Computed values

Compound & Space group & Functional & Result \\
\hline
CaPtGa2Al & Imm2 & r2SCAN meta-GGA & Bader partial charge averaged over Ca sites 1.42 e; Bader partial charge averaged over Pt sites -2.21 e; Bader partial charge averaged over Ga sites -0.38 e; Bader partial charge averaged over Al sites 1.55 e \\
La6ON5 & #12 & r2SCAN meta-GGA & elastic modulus c11 224 GPa; elastic modulus c12 84.7 GPa; elastic modulus c13 85.5 GPa; elastic modulus c22 226 GPa; elastic modulus c23 85.8 GPa; elastic modulus c33 225 GPa \\